DFT results

Q: What does r²SCAN give for the (203) surface plane of germanium (space group P43212, no. 96)?
A: The surface energy is 0.85 J/m².
Measurements on Ge (Fd-3m) find a surface energy of 1.06 J/m² ({111} implied).

Q: What does r2SCAN+rVV10 give for the (100) surface of LaWB4 (space group Pbam)?
A: The surface energy is 2.48 J/m².